| Crystal | Symmetry | Theory | Total magnetic moment per atom [μ_B/atom] |
|---|---|---|---|
| AlZnCaLiO4 | I-4, #82 | DFT (r2SCAN) | 0.00 |
| PuBa3O6 | P2_1/c, #14 | r²SCAN+U | 0.00 |